Computed values

With r2SCAN+rVV10, we obtain for ZrNi2Al4Si (I4/mmm) a unit cell volume (16 atoms) of 225.4 Å³.
Calculations on BBi (R-3m) with r2SCAN+rVV10 yield a volume of the conventional unit cell (hexagonal axes, Z = 36) of 1604 Å³.
Calculations on Nd3SbO7 (Cmcm) with r2SCANh yield a unit cell volume (Z = 4) of 639.3 Å³ and a volume per atom of 14.53 Å³.
With PET-OMat-S (machine-learned potential), we obtain for TaW2 (P63/mmc) a volume of the conventional unit cell of 210.7 Å³ and a number of atoms in the cell of 12.
Calculations on InGa2B2N5 (P1) with DFT (PBEsol) (remark: doubtful: it relaxed to a cell whose proportions differ from the given one's by over 8%) yield a volume of the unit cell (20 atoms) of 188.7 Å³.
Calculations on CuGaO2 (Pna21) with DFT (r2SCAN) yield a cell volume V of 189.1 Å³, a number of atoms in the cell of 16 and a volume per atom of 11.82 Å³.
Calculations on Cd2SCl2 (P-3m1) with rev-vdW-DF2 yield a unit cell volume (5 atoms) of 115.3 Å³.
With DFT (PBEsol), we obtain for MgLuNO (P4/mmm) a unit cell volume of 47.12 Å³ and a number of formula units Z of 1.
Calculations on TiFe2Co (F-43m) with DFT (PBE) yield a unit cell volume (Z = 4) of 195.4 Å³ and a volume per atom of 12.21 Å³.
Calculations on HfNbF6 (Fm-3m) with DFT (PBEsol) (remark: doubtful: a missing or small moment may come from starting with too little spin, or none) yield a unit cell volume of 563.4 Å³, a number of atoms in the cell of 32 and a volume per atom of 17.61 Å³.
With rVV10, we obtain for Zr3Se2SH3Cl3 (Cm) a unit cell volume (Z = 2) of 433.8 Å³.
With DFT (r2SCAN), we obtain for SiGe (P3m1) a conventional cell volume (8 atoms) of 170.5 Å³.